Simulation summary

Task: estimate the HSE06 result for Ir on La's site in amorphous La2O3 (mean over sites) (remark: this method missed its lab check; a learned potential made the glass).
Answer: vertical defect level above Ev, charge state +2 to +1 2.86 eV, EC − Et, vertical transition +2 → +1 1.95 eV, vertical defect level above Ev, charge state +1 to +2 0.80 eV, EC − Et, vertical transition +1 → +2 4.01 eV, vertical defect level above Ev, charge state +1 to 0 3.29 eV and EC − Et, vertical transition +1 → 0 1.52 eV

Q: What does r²SCAN shifted to the HSE06 gap give for NbNa₅O₅ (C2/c, No. 15)?
A: The static refractive index n(0) is 1.72, the electronic part of the relative permittivity (εel) is 2.96, the n at 589 nm is 1.76, the Δn(λ → ∞) is 0.054, the 589 nm birefringence is 0.066 and the Abbe number Vd is 29.

Task: estimate the r²SCAN+rVV10 result for RbLaZnBr6 (P-31c).
Answer: ab-plane effective electron mass 1.1 m_e and electron effective mass along c 28 m_e

Q: What does r2SCAN give for Ca3IrO6 (P21/c)?
A: The calculated direct band gap is 0.67 eV.